* trigonal As1 B6 P2 Sb3 [No. 156]: SevenNet-l3i5 (machine-learned potential) cell volume 180.6 Å³, number of formula units Z 1
* hexagonal Ag1 S2 Ta1 [No. 194]: r²SCAN+rVV10 cell volume (Z = 2) 149.1 Å³
* orthorhombic Ca9 Cl4 Cu8 O16 Y1 [No. 65]: r²SCAN+rVV10 cell volume 991.8 Å³, number of atoms in the cell 76
* rhombohedral F1 H1 Ni1 O1 [No. 160]: r²SCAN+U+rVV10 cell volume (hexagonal axes) 115.6 Å³, number of formula units Z 3, volume per atom 9.630 Å³
* Ta3W5 [Im-3m]: DFT-PBEsol cell volume (16 atoms) 260.3 Å³
* tetragonal Cd5 S4 Te1 [No. 119]: DFT-r2SCAN cell volume 543.0 Å³, number of formula units Z 2
* DyNiSb [F-43m]: DFT (LDA) cell volume 239.4 Å³, number of formula units Z 4
* tetragonal Ag1 Pd1 Si2 Sr1 [No. 119]: SevenNet-l3i5 (machine-learned potential) cell volume 195.3 Å³, number of atoms in the cell 10, volume per atom 19.53 Å³